Computed values

At the N12 level, vacancy-ordered double perovskite cesium hafnium bromide shows a cell volume of 1366 Å³ and a number of atoms in the cell of 36.

At the DFT-PBEsol level, PbPS3 (#14) shows a volume of the unit cell of 454.8 Å³ and a number of atoms in the cell of 20.

At the mBEEF level, IrInO4 (#14) shows a unit-cell volume of 141.2 Å³, a number of formula units Z of 2 and a volume per atom of 11.77 Å³.

At the SevenNet-l3i5 (machine-learned potential) level, NaCd2 (#227) shows a conventional cell volume (24 atoms) of 615.9 Å³.